Computed values

LaRhP [I41md], -1.6% uniaxial strain along [110]; PBEsol+DMFT; linear specific heat coefficient γ: 3.801 mJ/(mol K²)
Zr2TiAg3 [P4/mmm]; PBEsol+DMFT; linear specific heat coefficient γ: 21.318 mJ/(mol K²)
MgScTi4Co6 [I4/mmm]; PBEsol+DMFT; linear specific heat coefficient γ: 44.51 mJ/(mol K²)
Sc3Zr3MnSb2 [P-62m], under an applied pressure of 1 GPa; PBEsol+DMFT; linear specific heat coefficient γ: 39.753 mJ/(mol K²)
Ca2RuZn6 [P-3m1]; PBEsol+DMFT; linear specific heat coefficient γ: 11.367 mJ/(mol K²)
Co2Pt, thin film exposing the (001) face, thickness ~11 Å, Ni replacing the outermost Co atoms; PBEsol+DMFT; linear specific heat coefficient γ: 55.92 mJ/(mol K²)
Nb5Se2 [I4/mmm]; PBEsol+DMFT; linear specific heat coefficient γ: 15.421 mJ/(mol K²)
HfZrVSe6 [R3]; PBEsol+DMFT; linear specific heat coefficient γ: 50.913 mJ/(mol K²)